First-principles data

Q: What does SOGGA11 give for C2N3Ta2W3 (space group No. 156)?
A: The cell volume (10 atoms) is 106.1 Å³.